Computed values

We ran r2SCAN on Ba3Ag2Zn (space group Pnma, #62) and found that its electric field gradient Vzz at Zn is 2.55 ×10²¹ V/m², its ηQ(Zn) is 0.32, its absolute value of the nuclear quadrupole coupling constant of zinc is 7.51 MHz and its max. NQR freq. (Zn) is 2.21 MHz.